Simulation summary

Calculations on the XPS Ti 2p signal of Ti4O3N (space group Pm-3m, No. 221) (reference: titanium, in space group 194) with DFT (r2SCAN) yield a binding energy with respect to EF of 454.20 eV, a core-electron binding energy shift (ΔCEBE) of 0.40 eV, an initial-state contribution to the core-level shift of 0.85 eV and a final-state contribution to the core-level shift of -0.45 eV.